Computed values

crystal & symmetry & method & density of electronic states at ε_F [per eV per atom] \\
\hline
rhombohedral Bi2CaHf & R-3m, #166 & r2SCAN+rVV10 & 0.19 \\